Ca3Si8P14 (P21/c), P vacancy, site 4e at 0.16 0.55 0.87
functional: hybrid DFT (HSE06)
remark: further charges may be stable
transition level ε(+/0) measured from the VBM: 0.75 eV
transition level ε(+/0) measured down from the CBM: 0.78 eV
transition level ε(0/−) measured from the VBM: 1.30 eV
transition level ε(0/−) measured down from the CBM: 0.23 eV

Gd3(BO3)2F3 (C2/c), at 300 K
functional: DFT (r2SCAN)
third-order anharmonic force in classically sampled thermal configurations as a percent of the harmonic force: 13
four-phonon scattering as a percentage of all scattering of heat-carrying phonons: 9
percentage contribution of tunneling to thermal conductivity: 23